Simulation summary

## Na<sub>2</sub>HfSe<sub>3</sub> (C2/m)
HSE results
total magnetic moment per formula unit: 0.00 Bohr magnetons

## HgV<sub>3</sub>O<sub>7</sub> (R-3)
r²SCAN results
total magnetic moment per formula unit: 0.00 Bohr magnetons

## fersmite (calcium metaniobate)
r²SCAN results
total magnetic moment per formula unit: 0.00 Bohr magnetons

## Mn<sub>4</sub>SiSb<sub>2</sub> (I4/mcm)
r²SCAN results
total magnetic moment per formula unit: 0.00 Bohr magnetons

## CoRu<sub>5</sub>Ni<sub>6</sub>Cu<sub>3</sub> (P31m)
HSE results
remark: another spin order may be lower
total magnetic moment per formula unit: 6.07 Bohr magnetons

## Hg<sub>2</sub>Nb<sub>2</sub>O<sub>7</sub> (Ima2)
r²SCAN results
total magnetic moment per formula unit: 0.00 Bohr magnetons

## OsPdSb<sub>6</sub> (C2/m)
r2SCAN+rVV10 results
total magnetic moment per formula unit: 0.00 Bohr magnetons

## LaTi<sub>3</sub>SnSb<sub>3</sub> (Fmmm)
r²SCAN results
total magnetic moment per formula unit: 0.00 Bohr magnetons

## Cs<sub>2</sub>NiPt<sub>3</sub>Ge<sub>4</sub> (C222)
GGA-PBEsol results
total magnetic moment per formula unit: 0.00 Bohr magnetons

## ScPd<sub>5</sub>Sb (P4/mmm)
r²SCAN results
total magnetic moment per formula unit: 0.00 Bohr magnetons

## Ta<sub>2</sub>Pd (P4/nmm)
r²SCAN results
total magnetic moment per formula unit: 0.00 Bohr magnetons

## Fe<sub>4</sub>Ir<sub>2</sub>PtNi (C2/m)
GGA-PBE results
remark: another spin order may be lower
total magnetic moment per formula unit: 11.6 Bohr magnetons

## L12 Ni<sub>3</sub>Fe
BLYP results
total magnetic moment per formula unit: 4.78 Bohr magnetons

## ScCrFeSi<sub>2</sub> (P4<sub>2</sub>/mmc)
r²SCAN results
total magnetic moment per formula unit: 4.02 Bohr magnetons

## B2 CuZr
revPBE results
remark: doubtful
total magnetic moment per formula unit: 0.42 Bohr magnetons

## cubic antiperovskite Na<sub>3</sub>OI
r2SCAN+rVV10 results
total magnetic moment per formula unit: 0.00 Bohr magnetons

## MgCd<sub>4</sub>O<sub>5</sub> (P3m1)
r2SCAN+rVV10 results
total magnetic moment per formula unit: 0.00 Bohr magnetons

## CoSnTe (Pbca)
r²SCAN results
total magnetic moment per formula unit: 0.00 Bohr magnetons

## A-site-ordered perovskite CaCu<sub>3</sub>V<sub>4</sub>O<sub>12</sub>
GGA-PBE results
total magnetic moment per formula unit: 0.64 Bohr magnetons

## Ni(SO4)2 (C2/m)
r2SCAN+U+rVV10 results
total magnetic moment per formula unit: 0.00 Bohr magnetons

## MgCdMn<sub>2</sub>Te<sub>4</sub> (R3m)
GGA-PBEsol results
remark: not the ground state
total magnetic moment per formula unit: 9.98 Bohr magnetons

## IrFe<sub>2</sub>Ni (P4/mmm)
r²SCAN results
total magnetic moment per formula unit: 7.69 Bohr magnetons

## CsAg2I3 (Cmcm)
r2SCAN+rVV10 results
total magnetic moment per formula unit: 0.00 Bohr magnetons

## In<sub>3</sub>GaN<sub>4</sub> (Pmc2<sub>1</sub>)
r²SCAN results
total magnetic moment per formula unit: 0.00 Bohr magnetons